First-principles data

compound & symmetry & functional & unit cell volume [Å³] & number of formula units Z \\
\hline
CuAl₂ (copper dialuminide) & P4/mmm & r2SCAN+rVV10 & 45.75 & 1 \\